| crystal | symmetry | case | theory | remark | calculated band gap Eg [eV] |
|---|---|---|---|---|---|
| monoclinic C6H9ClN2O6S | #4 | - | HSE06 | - | 5.1 |
| Nb2Co2Al | P4/mbm | - | r2SCAN | - | 0.0 |
| orthorhombic La2O4Pd | #64 | - | HSE06 | - | 1.4 |
| monoclinic Br6CrCs3 | #14 | - | r2SCAN+U+rVV10 | - | 2.4 |
| tetragonal O6Rh2U | #136 | - | HSE06 | - | 2.1 |
| orthorhombic MgO5Ta2 | #36 | - | r2SCAN | - | 0.9 |
| tetragonal Al2GeSe | #122 | under biaxial strain of +2% in the (001) plane | DD-RSH-CAM | - | 1.9 |
| rhombohedral CdLaPd2 | #166 | - | HSE06 | - | 0.0 |
| rhombohedral N2Sc2Zr | #166 | - | HSE06 | - | 0.0 |
| Ba2SrBiO6 | R-3 | - | HSE06 | - | 0.4 |
| tetragonal Bi2BrO4Tm | #123 | - | GW (G0W0@r2SCAN) | 4f levels left out | 2.8 |
| triclinic C13H11BrO2S | #2 | - | HSE06 | - | 4.0 |
| monoclinic AsBa2GaSn(010) surface | #11 | slab thickness = 9.2 Å | HSE06 | - | 0.3 |
| NaTc2Br8 | P-1 | - | HSE06 | - | 1.2 |
| rhombohedral Ge2Sr | #166 | - | HSE06 | - | 0.0 |
| orthorhombic F5KNiRh | #74 | - | HSE06 | - | 0.0 |